Simulation summary

Q: What does r2SCAN with independent particles and HSE06's gap give for orthorhombic Y2W3O12 (Pbcn)?
A: The Abbe coefficient is 36.8, the difference in optical absorption threshold between polarizations is 0.04 eV, the independent-particle electronic dielectric constant is 2.87, the maximum theoretical power conversion efficiency (PCE) of a solar absorber layer 500 nm thick is 0.0 % and the absorption coefficient at 589 nm is 0.00 per μm.